crystal; space group; case; theory; remark; result
La3Ir2In4; P-6; -; DFT (r2SCAN); -; "occupation n_5s per In atom 1.1; indium 5s band centre (filled states only, Fermi level at zero) -5.61 eV; occupation n_5p per In atom 2.0; indium 5p band centre (filled states only, Fermi level at zero) -2.34 eV"
Ag2Cr3SbS8; R-3m; at 600 K; DFT (r2SCAN); -; "phonon frequency at which cumulative κ_lat reaches 50% of the total 43 cm-1; phonon frequency at which cumulative κ_lat reaches 90% of the total 164 cm-1"
La2TaNbN4O2; Pm; using the Y2TaNbN4O2 cell parameters; HLE16; doubtful; electron band mass 4.90 m0
PmPuN2I; P2_1/m; -; DFT (r2SCAN); -; calculated density 7.66 g/cc
B2 ruthenium aluminide; Pm-3m; +4.5% shear deformation between [001] and [110]; PET-MAD-S 1.6 (machine-learned potential); -; wavenumber of the lowest-lying optical phonon at the Brillouin zone centre (negative if imaginary) 290.8 cm-1
Y6Al2C; Fm-3m; -; DFT (r2SCAN); -; "shear modulus μ 45 GPa; Young's modulus (Y) 109 GPa"
purple plague (AuAl2); Fm-3m; -; DFT (r2SCAN); -; magnetization M 0.00 μB per atom
Hg2TaBr5; I4mm; -; hybrid DFT (HSE06); -; calculated bandgap energy 0.13 eV
Sc2Pt4GaSi; Amm2; -; DFT (r2SCAN); -; "elastic tensor component C44 99.5 GPa; elastic tensor component C55 60.3 GPa; elastic tensor component C66 85.6 GPa"
Ta2Fe3Sn; P6_3/mmc; -; DFT (r2SCAN); -; "perceptual lightness L* 78; CIE 1976 a* coordinate -2; color parameter b* 3; C* (CIELAB color) 4"
Rb2K2F5; Cmce; -; DFT (r2SCAN); -; "Rb-site V_zz -7.31 ×10²¹ V/m²; η of the EFG at Rb 0.49; size of the Rb NMR quadrupolar coupling C_Q 23.6 MHz; highest ν_NQR(Rb) 12.3 MHz; K-site V_zz -1.43 ×10²¹ V/m²; η of the EFG at K 0.08"
K3AgMn2Cl9; P-3m1; -; hybrid DFT (HSE06); -; "size of the largest magnetic moment inside any manganese atomic sphere 4.28 μB; size of the largest magnetic moment inside any silver atomic sphere 0.18 μB"
LaAuSe2; Pnnm; -; r2SCAN+SOC; doubtful: it includes the strain energy of another functional's geometry; formation energy per atom -1.46 eV/atom
Ca2YZn6; P6/mmm; -; DFT (r2SCAN); -; "plasma energy 5.12 eV; rms Fermi velocity ⟨v_F²⟩^(1/2) 5.73 ×10⁵ m/s; λ × ρ_0 11.8 ×10⁻¹⁶ Ω m²; minimum plasma frequency 4.63 eV; plasma frequency along the direction where it is highest 5.99 eV; ρλ product along the best axis 9.99 ×10⁻¹⁶ Ω m²"
CuInI4; C2/m; at 8 GPa; hybrid DFT (HSE06); -; calculated minimum direct band gap 0.477 eV
Zr10Al6O; P-31m; (0001) surface, ending in half a plane of Zr2O over Zr3Al3; DFT (r2SCAN); -; work function 3.52 eV
Zr2RhZn; Amm2; -; DFT (r2SCAN); -; "occupation n_4d per Zr atom 3.1; zirconium 4d band centre (filled states only, Fermi level at zero) -1.96 eV; occupation n_4d per Rh atom 8.3; rhodium 4d band centre (filled states only, Fermi level at zero) -2.99 eV; occupation n_3d per Zn atom 9.9; zinc 3d band centre (filled states only, Fermi level at zero) -7.34 eV"
K3CeU2Se6; C2/m; -; r2SCAN+rVV10 shifted to the HSE06 gap; -; "n_∞ 2.68; high-frequency relative permittivity 7.19; refractive index n (λ = 589 nm) 2.00; zero-frequency electronic birefringence Δn(0) 0.662; optical anisotropy Δn (589 nm) 0.382; energy at which direct absorption first reaches 1 per micrometre 1.02 eV"
Rb2ZnMnF6; Fm-3m; -; r2SCAN+U; -; electron band mass 0.49 m0
arsenopyrite-type RuSbTe; P21/c; electrons; r2SCAN + spin-orbit coupling; The undoped crystal's own electrons and holes change the coefficient by 10 μV/K or more up to 10¹⁸ per cm³ at 600 K and up to 10¹⁹ at 900 K, and the second set's often at heavier doping and lower temperature too. Those values, of which some even have their sign reversed, hang on the gap, and on giving electrons and holes the same relaxation time. r2SCAN usually makes a gap too narrow. HSE06 gives these bands a gap of 1.05 eV; "absolute Seebeck coefficient S(T = 600 K) at doping level N = 1e+18 cm⁻³ -544 μV K⁻¹; absolute Seebeck coefficient S(T = 600 K) at doping level N = 1e+19 cm⁻³ -548 μV K⁻¹; absolute Seebeck coefficient S(T = 600 K) at doping level N = 1e+20 cm⁻³ -355 μV K⁻¹; absolute Seebeck coefficient S(T = 600 K) at doping level N = 1e+21 cm⁻³ -177 μV K⁻¹"
Hf3PdPt2ZnIn2; Amm2; -; DFT (r2SCAN); -; "Pd-site V_zz 6.75 ×10²¹ V/m²; η of the EFG at Pd 0.32; size of the Pd NMR quadrupolar coupling C_Q 108 MHz; highest ν_NQR(Pd) 31.7 MHz; Zn-site V_zz 1.52 ×10²¹ V/m²; η of the EFG at Zn 0.48"
monoclinic hafnium oxide(110) surface; -; 10.8-Å-thick slab; DFT-PBEsol; -; surface ionization potential (IP) 5.93 eV
K3Sc3CrTe8; R-3m; -; r2SCAN+rVV10; -; magnetization M 0.00 μB per atom
ZrCoAs; Pnma; -; hybrid DFT (HSE06); -; size of the largest magnetic moment inside any cobalt atomic sphere 1.23 μB
chromium oxybromide (CrOBr); Pmmn; (001) face, terminated by Br over Cr, from the bulk band edges; r2SCAN+U+rVV10; -; conduction band minimum below the vacuum level 4.73 eV
Sc6PdZn5; Cmmm; -; DFT (r2SCAN); -; formation energy per atom -0.49 eV/atom
Cs3RbCd2Pb2; Pm; neutral Pb antisite on the Cd site, 32-atom simulation cell, with respect to the elemental phases; DFT (LDA); doubtful: it includes the strain energy of another functional's geometry; energy of formation 0.01 eV
AuSb16F47; P1; -; optB86b-vdW; -; "calculated density 4.82 g/cc; decomposition energy ΔE_d (compound minus competing phases) 31 meV/atom"
BaLaAlO4; P2_12_12_1; -; r2SCAN shifted to the HSE06 gap; -; "n_∞ 1.90; high-frequency relative permittivity 3.61; refractive index n (λ = 589 nm) 1.93; zero-frequency electronic birefringence Δn(0) 0.037; optical anisotropy Δn (589 nm) 0.040; Abbe no. 45"
ordered InSb0.5P0.5; I-42d; -; the study of doping limits (r2SCAN+rVV10, against HSE06's band edges); -; "upper limit of the Fermi level under n-type doping, measured down from the CBM -0.77 eV; p-type pinning level E_pin − E_VBM -0.62 eV"
Co2AlSi2(01-11)/GeSb2Te4(0001); -; -; r2SCAN+rVV10; -; "minimum atom–atom distance between film and substrate 2.51 Å; interfacial dipole 0.21 eV"
Ca3NiGa3; C2/m; -; DFT (r2SCAN); -; "bare Drude plasma energy 3.45 eV; minimum unscreened ħω_p over polarizations 1.89 eV; ħω of the lowest plasmon 12.52 eV; plasmonic figure of merit −ε′/ε″ at 633 nm 0.46; solar absorptance α_s (opaque) 38 %; visible light transmittance of a 10 nm film 33 %"